formula	space group	method	result
trigonal Cu$_2$FeAlO$_4$	P-3m1	CHGNet 0.3.0 (machine-learned potential)	volume of the conventional unit cell (Z = 1) 86.68 Å³; volume per atom 10.84 Å³
tetragonal Co$_3$O$_4$	I-4	r2SCAN+U+rVV10	volume of the conventional unit cell 182.0 Å³; number of formula units Z 2
NiIrCl5	C2/m	r2SCAN+U+rVV10	volume of the conventional unit cell (28 atoms) 603.1 Å³
monoclinic Sc$_2$TiSiO$_7$	Cm	rigid-ion Morse (force field)	volume of the conventional unit cell (22 atoms) 274.6 Å³
monoclinic ZrMoO$_5$	Pm	CHGNet 0.3.0+D3(BJ) (machine-learned potential)	volume of the conventional unit cell 97.41 Å³; number of formula units Z 1; volume per atom 13.92 Å³
monoclinic MgV$_2$O$_6$	C2/m	AM05	volume of the conventional unit cell (Z = 2) 233.4 Å³
trigonal GaIn$_2$N$_3$	P3m1	PBEsol	volume of the conventional unit cell 169.4 Å³; number of formula units Z 2; volume per atom 14.11 Å³
rhombohedral CsCu$_4$P$_3$	R-3m	HSE06	volume of the conventional unit cell (hexagonal axes, 24 atoms) 451.3 Å³; volume per atom 18.80 Å³